Computed values

- Pd8TeSe2 (C2/m): DFT-r2SCAN electric field gradient Vzz at Te -3.96 ×10²¹ V/m², (Vxx − Vyy)/Vzz at the Te site 0.47, electric field gradient Vzz at Se 3.77 ×10²¹ V/m², (Vxx − Vyy)/Vzz at the Se site 0.61
- lithium nitridoferrate(II) (P1̄, #2): DFT-r2SCAN electric field gradient Vzz at Fe -16.7 ×10²¹ V/m², (Vxx − Vyy)/Vzz at the Fe site 0.52
- BiCu2GaSe4 (I-42m): r2SCAN+rVV10 electric field gradient Vzz at Bi 12.7 ×10²¹ V/m², (Vxx − Vyy)/Vzz at the Bi site 0.00, abs(CQ) for Bi 129 MHz, highest zero-field quadrupole resonance frequency of the Bi nuclei 21.6 MHz, electric field gradient Vzz at Cu 0.25 ×10²¹ V/m², (Vxx − Vyy)/Vzz at the Cu site 0.00
- SrLaFe2O6 (P21/m): r2SCAN+U electric field gradient Vzz at Sr -2.39 ×10²¹ V/m², (Vxx − Vyy)/Vzz at the Sr site 0.84, abs(CQ) for Sr 17.6 MHz, highest zero-field quadrupole resonance frequency of the Sr nuclei 2.76 MHz, electric field gradient Vzz at La -7.24 ×10²¹ V/m², (Vxx − Vyy)/Vzz at the La site 0.38
- RbCe₂(PO₄)₃ (R3̄c, #167): DFT-r2SCAN electric field gradient Vzz at P -0.177 ×10²¹ V/m², (Vxx − Vyy)/Vzz at the P site 0.02
- FeNi₅Sb (P4/mmm, #123): DFT-r2SCAN electric field gradient Vzz at Fe -1.42 ×10²¹ V/m², (Vxx − Vyy)/Vzz at the Fe site 0.00, electric field gradient Vzz at Sb -9.61 ×10²¹ V/m², (Vxx − Vyy)/Vzz at the Sb site 0.00, abs(CQ) for Sb 126 MHz, highest zero-field quadrupole resonance frequency of the Sb nuclei 37.9 MHz
- RbFeVSe3 (P21/m): DFT-r2SCAN electric field gradient Vzz at Rb -4.66 ×10²¹ V/m², (Vxx − Vyy)/Vzz at the Rb site 0.53, abs(CQ) for Rb 15.0 MHz, highest zero-field quadrupole resonance frequency of the Rb nuclei 7.86 MHz, electric field gradient Vzz at Fe 2.04 ×10²¹ V/m², (Vxx − Vyy)/Vzz at the Fe site 0.98
- NaAgNpCl₆ (P3̄1c, #163): r2SCAN+U electric field gradient Vzz at Cl 6.62 ×10²¹ V/m², (Vxx − Vyy)/Vzz at the Cl site 0.72, abs(CQ) for Cl 13.1 MHz, highest zero-field quadrupole resonance frequency of the Cl nuclei 7.08 MHz
- NiGaO₃ (P1̄, #2): r2SCAN+U electric field gradient Vzz at Ni -5.11 ×10²¹ V/m², (Vxx − Vyy)/Vzz at the Ni site 0.15, abs(CQ) for Ni 20.0 MHz, highest zero-field quadrupole resonance frequency of the Ni nuclei 10.0 MHz, electric field gradient Vzz at Ga 3.37 ×10²¹ V/m², (Vxx − Vyy)/Vzz at the Ga site 0.90
- Ni₂SnSb (P6̄m2, #187): DFT-r2SCAN electric field gradient Vzz at Sb 8.65 ×10²¹ V/m², (Vxx − Vyy)/Vzz at the Sb site 0.00, abs(CQ) for Sb 114 MHz, highest zero-field quadrupole resonance frequency of the Sb nuclei 34.1 MHz
- Cm₂GeMoO₈ (I4̄, #82): DFT-r2SCAN electric field gradient Vzz at Ge 2.71 ×10²¹ V/m², (Vxx − Vyy)/Vzz at the Ge site 0.00, abs(CQ) for Ge 12.8 MHz, highest zero-field quadrupole resonance frequency of the Ge nuclei 2.14 MHz, electric field gradient Vzz at Mo 10.9 ×10²¹ V/m², (Vxx − Vyy)/Vzz at the Mo site 0.00
- Zr₅Te₄ (I4/m, #87): DFT-r2SCAN electric field gradient Vzz at Te 5.81 ×10²¹ V/m², (Vxx − Vyy)/Vzz at the Te site 0.08
- CrPd₉Ga₂ (P4/mmm, #123): DFT-r2SCAN electric field gradient Vzz at Cr 1.43 ×10²¹ V/m², (Vxx − Vyy)/Vzz at the Cr site 0.00, abs(CQ) for Cr 5.20 MHz, highest zero-field quadrupole resonance frequency of the Cr nuclei 2.60 MHz, electric field gradient Vzz at Ga -0.04 ×10²¹ V/m², (Vxx − Vyy)/Vzz at the Ga site 0.00
- HfFeCo₂B (P4/mmm, #123): DFT-r2SCAN electric field gradient Vzz at Co 2.04 ×10²¹ V/m², (Vxx − Vyy)/Vzz at the Co site 0.88, abs(CQ) for Co 20.7 MHz, highest zero-field quadrupole resonance frequency of the Co nuclei 4.06 MHz, electric field gradient Vzz at B -0.02 ×10²¹ V/m²
- C₁₄H₁₀Cu₂N₆O (Pc, #7): r2SCAN+rVV10 electric field gradient Vzz at O -13.0 ×10²¹ V/m², (Vxx − Vyy)/Vzz at the O site 0.40, abs(CQ) for O 8.06 MHz, highest zero-field quadrupole resonance frequency of the O nuclei 2.35 MHz
- Ca₂Pt₄AuSi₃ (P4̄m2, #115): DFT-r2SCAN electric field gradient Vzz at Ca 1.75 ×10²¹ V/m², (Vxx − Vyy)/Vzz at the Ca site 0.02, abs(CQ) for Ca 1.73 MHz, highest zero-field quadrupole resonance frequency of the Ca nuclei 0.370 MHz
- Sc4HfAg (P4/mmm): DFT-r2SCAN electric field gradient Vzz at Hf 7.13 ×10²¹ V/m², (Vxx − Vyy)/Vzz at the Hf site 0.00, abs(CQ) for Hf 581 MHz, highest zero-field quadrupole resonance frequency of the Hf nuclei 124 MHz, electric field gradient Vzz at Ag -2.81 ×10²¹ V/m², (Vxx − Vyy)/Vzz at the Ag site 0.00
- Ag₂MnCr₂S₆ (C2/m, #12): DFT-r2SCAN electric field gradient Vzz at Ag -20.2 ×10²¹ V/m², (Vxx − Vyy)/Vzz at the Ag site 0.04, electric field gradient Vzz at Mn -1.96 ×10²¹ V/m², (Vxx − Vyy)/Vzz at the Mn site 0.49, abs(CQ) for Mn 15.6 MHz, highest zero-field quadrupole resonance frequency of the Mn nuclei 4.50 MHz
- Hf₃Pd₂ZnAl₃ (P6̄2m, #189): DFT-r2SCAN electric field gradient Vzz at Hf -14.7 ×10²¹ V/m², (Vxx − Vyy)/Vzz at the Hf site 0.88, abs(CQ) for Hf 1201 MHz, highest zero-field quadrupole resonance frequency of the Hf nuclei 236 MHz, electric field gradient Vzz at Pd 3.65 ×10²¹ V/m², (Vxx − Vyy)/Vzz at the Pd site 0.00
- La₂PdPt₃Al₂ (P3m1, #156): DFT-r2SCAN electric field gradient Vzz at Pd 6.94 ×10²¹ V/m², (Vxx − Vyy)/Vzz at the Pd site 0.00, abs(CQ) for Pd 111 MHz, highest zero-field quadrupole resonance frequency of the Pd nuclei 33.2 MHz
- La₃Zn₂Ga (Cmmm, #65): DFT-r2SCAN electric field gradient Vzz at Zn -0.38 ×10²¹ V/m², (Vxx − Vyy)/Vzz at the Zn site 0.25, abs(CQ) for Zn 1.11 MHz, highest zero-field quadrupole resonance frequency of the Zn nuclei 0.330 MHz, electric field gradient Vzz at Ga -1.60 ×10²¹ V/m², (Vxx − Vyy)/Vzz at the Ga site 0.61
- ZnCo(HPO₃)₂·5H₂O (P1̄, #2): r2SCAN+U electric field gradient Vzz at Zn 1.96 ×10²¹ V/m², (Vxx − Vyy)/Vzz at the Zn site 0.89, abs(CQ) for Zn 5.78 MHz, highest zero-field quadrupole resonance frequency of the Zn nuclei 1.56 MHz
- HfZrTiNi₃PdAs₄ (Pm, #6): DFT-r2SCAN electric field gradient Vzz at Hf -8.70 ×10²¹ V/m², (Vxx − Vyy)/Vzz at the Hf site 0.01, abs(CQ) for Hf 709 MHz, highest zero-field quadrupole resonance frequency of the Hf nuclei 152 MHz, electric field gradient Vzz at Zr -4.24 ×10²¹ V/m², (Vxx − Vyy)/Vzz at the Zr site 0.24
- LaAg(CO₃)₂ (C2/c, #15): DFT-r2SCAN electric field gradient Vzz at Ag -16.2 ×10²¹ V/m², (Vxx − Vyy)/Vzz at the Ag site 0.28, electric field gradient Vzz at La -7.77 ×10²¹ V/m², (Vxx − Vyy)/Vzz at the La site 0.89, abs(CQ) for La 38.7 MHz, highest zero-field quadrupole resonance frequency of the La nuclei 7.59 MHz